r²SCAN gives SrCuTeF (space group P4/nmm) (remark: has imaginary modes) a static permittivity of 12.4.
PBEsol+DMFT gives Rh2CoAl4 (space group P4/mmm) a largest lasting moment of a d shell in the paramagnet of 0.272 μB, a largest instantaneous moment of a d shell of 1.382 μB and a mass enhancement of the quasiparticles of 1.241.